DFT results

trigonal SnCdZnTe₃ (P3m1); HSE06@PBE; theoretical direct band gap 1.579 eV